First-principles data

- EuPtGe (P2_13, no. 198): r2SCAN meta-GGA volume scaling exponent of the magnetic moment 0.07, modulus of hydrostatic compression 83.7 GPa
- Sr2Mn(BO3)2 (C2/m, no. 12): r2SCAN+U volume scaling exponent of the magnetic moment 0.03, modulus of hydrostatic compression 103 GPa